{"compound": "AgV3O8", "space_group": "C2/m", "method": "HSE06", "theoretical least direct gap [eV]": 1.30, "theoretical band gap with spin-orbit coupling [eV]": 1.22}
{"compound": "trigonal C2Mn3Sn2V", "space_group": "P3m1", "method": "r²SCAN", "net moment [μB per atom]": 0.94}
{"compound": "KSbO3-type Ir3La3O11", "method": "r²SCAN", "mean Bader charge (La) [e]": 2.17, "mean Bader charge (Ir) [e]": 1.84, "mean Bader charge (O) [e]": -1.09}
{"compound": "Ba2N", "space_group": "R-3m", "method": "r2SCAN+rVV10", "density [g/cm³]": 4.61}
{"compound": "orthorhombic FeIrMg2P2", "space_group": "Ibam", "method": "r²SCAN", "net moment [μB per atom]": 0.00}
{"compound": "Ti3NbCo2", "space_group": "P4/mmm", "method": "r²SCAN", "shear modulus [GPa]": 66.1, "Young's modulus [GPa]": 173, "Poisson ratio": 0.31, "density [g/cm³]": 6.64, "hydrostatic bulk modulus [GPa]": 152, "universal anisotropy index": 0.37}
{"compound": "trigonal CaGa2In2", "space_group": "P-3m1", "method": "optB88-vdW", "density of states within about 0.2 eV of the Fermi level [states/eV per atom]": 0.373}
{"compound": "rhombohedral K2O12RuTe3", "space_group": "R-3m", "method": "r²SCAN", "field gradient Vzz (K) [×10²¹ V/m²]": 0.25, "field gradient's asymmetry (K)": 0.00, "quadrupole coupling size (K) [MHz]": 0.360, "highest NQR line (K) [MHz]": 0.180, "field gradient Vzz (Ru) [×10²¹ V/m²]": -15.1, "field gradient's asymmetry (Ru)": 0.00}